{"formula": "Fe6CoPt2Ni", "sg": "P4mm", "case": "at 5 GPa", "xc": "DFT-PBEsol", "density of states within about 0.2 eV of the Fermi level [states/eV per atom]": 0.871, "spin polarisation near the Fermi level [%]": -41.45, "largest spin moment on one atom [μB]": 2.864}
{"formula": "La2P", "sg": "I41/amd", "xc": "r2SCAN+SOC", "density of states within about 0.2 eV of the Fermi level [states/eV per atom]": 1.188}
{"formula": "Nb₃S₄Se₂", "sg": "P3m1", "case": "fixed Re₃S₄Se₂ cell", "xc": "HSE06+D3(BJ)", "density of states within about 0.2 eV of the Fermi level [states/eV per atom]": 0.540}
{"formula": "MoW₃(100)", "sg": "I4/mmm", "case": "d_slab = 8.9 Å", "xc": "DFT-r2SCAN", "density of states within about 0.2 eV of the Fermi level [states/eV per atom]": 0.702}
{"formula": "NiCu", "sg": "Pmma", "case": "on the lattice of PtCu", "xc": "AM05", "density of states within about 0.2 eV of the Fermi level [states/eV per atom]": 1.633, "mean Fermi velocity [10⁵ m/s]": 1.574, "spin polarisation near the Fermi level [%]": -67.22, "largest spin moment on one atom [μB]": 0.369}
{"formula": "Ga₂Hf₆Ru", "sg": "P6̄2m", "case": "external pressure of 8 GPa", "xc": "DFT-r2SCAN", "density of states within about 0.2 eV of the Fermi level [states/eV per atom]": 0.854}
{"formula": "Ca2Co2BSi", "sg": "Immm", "case": "-1% biaxial strain in the (100) plane", "xc": "DFT-PBEsol", "density of states within about 0.2 eV of the Fermi level [states/eV per atom]": 0.497, "energy relative to the unstrained cell [meV/atom]": 1.362, "mean in-plane stress, positive in tension [GPa]": -1.382}
{"formula": "Nb4V2C3", "sg": "P31m", "xc": "SCAN", "density of states within about 0.2 eV of the Fermi level [states/eV per atom]": 0.410}